Calculated properties

tetragonal SrLa₂Ta₂N₆ (space group No. 139), negative charge carriers (e⁻) by HSE06 + SOC → Seebeck coefficient at 600 K and a carrier concentration of 1e+18 cm⁻³ -631 μV K⁻¹, Seebeck coefficient at 600 K and a carrier concentration of 1e+19 cm⁻³ -434 μV K⁻¹, Seebeck coefficient at 600 K and a carrier concentration of 1e+20 cm⁻³ -238 μV K⁻¹, Seebeck coefficient at 600 K and a carrier concentration of 1e+21 cm⁻³ -64 μV K⁻¹
NaH2AsO4·H2O (space group P21/m), holes by HSE06 + SOC (remark: The holes are so heavy that they may hop rather than move in bands, which the calculation assumes) → Seebeck coefficient at 600 K and a carrier concentration of 1e+18 cm⁻³ 837 μV K⁻¹, Seebeck coefficient at 600 K and a carrier concentration of 1e+19 cm⁻³ 639 μV K⁻¹, Seebeck coefficient at 600 K and a carrier concentration of 1e+20 cm⁻³ 441 μV K⁻¹, Seebeck coefficient at 600 K and a carrier concentration of 1e+21 cm⁻³ 242 μV K⁻¹